Calculated properties

compound	symmetry	method	result
Ba8Bi5As	I-4, no. 82	r²SCAN+rVV10	unit-cell volume (Z = 2) 1151 Å³; volume per atom 41.11 Å³
scheelite-type LaAsO4	-	r²SCAN	volume of the unit cell 319.9 Å³; number of formula units Z 4
SrRu2As2	I4/mmm, no. 139	PBEsol	volume of the conventional unit cell (10 atoms) 190.4 Å³
PbTaGe2	Pmm2, no. 25	AM05	volume of the conventional unit cell (4 atoms) 101.8 Å³
NbW2Mo4	C2/m, no. 12	PET-MAD-S 1.6 (machine-learned potential)	cell volume V 225.4 Å³; number of formula units Z 2
Rb4HgBr7	C2/m	r²SCAN+rVV10	volume of the unit cell (Z = 2) 916.8 Å³
BaIn2	P63/mmc	PBEsol	unit cell volume (6 atoms) 188.9 Å³; volume per atom 31.49 Å³
Ni2B	I4/mcm, no. 140	PBE	unit cell volume 105.5 Å³; number of atoms in the cell 12
NbTiN2	P4/mmm, no. 123	PBEsol	conventional cell volume (4 atoms) 39.81 Å³; volume per atom 9.953 Å³
Li3Ti3Cl14	P1, no. 1	r²SCAN+rVV10	unit-cell volume 472.6 Å³; number of atoms in the cell 20
Ti3RuCoCu	P4mm, no. 99	HSE12	unit cell volume 82.53 Å³; number of atoms in the cell 6; volume per atom 13.75 Å³
ordered Cs0.5Rb0.5IO3	Pm, no. 6	MACE-MPA-0+D3(BJ) (machine-learned potential)	unit cell volume (10 atoms) 198.8 Å³